Computed values

r2SCAN+rVV10 predicts that SrAlB2O6 [R-3] (external pressure of 4 GPa) has a DOS near E_F (about ±0.2 eV) of 0.774 states/eV per atom.

optB88-vdW gives NaCl-type CdTe ((111) biaxial strain, ε_∥ = +1.5%, ε_⊥ = 0) a DOS near E_F (about ±0.2 eV) of 0.523 states/eV per atom and an average v_F of 5.365 10⁵ m/s.

mBEEF predicts that Rh2Cu7 [P-31m] has a DOS near E_F (about ±0.2 eV) of 0.441 states/eV per atom.

r2SCAN meta-GGA gives Fe4Ir [I4/m] (-1.2% equibiaxial strain in (100)) a DOS near E_F (about ±0.2 eV) of 0.530 states/eV per atom, a DOS spin polarization near E_F of 11.37 % and a max. atomic spin moment m_s of 2.775 μB.

rev-vdW-DF2 predicts that LaRhGe3 [I4mm] (using the LaCoGe3 cell parameters) has a DOS near E_F (about ±0.2 eV) of 0.309 states/eV per atom.

DFT (PBEsol) predicts that RuFeO3 [Amm2] (remark: not the ground state) has a DOS near E_F (about ±0.2 eV) of 0.749 states/eV per atom, a DOS spin polarization near E_F of 5.57 %, a Hill shear modulus of 39.93 GPa, a Hill Young's modulus E_H of 109.3 GPa, a max. atomic spin moment m_s of 2.998 μB and a Poisson's ratio (Hill) of 0.368.